Computed values

crystal & symmetry & method & span between the two doping limits [eV] \\
\hline
lithium zinc aluminum telluride (LiZn6Al17Te32) & P-4 & derived from HSE06, and from the study of doping limits (r²SCAN, against HSE06's band edges) & 0.70 \\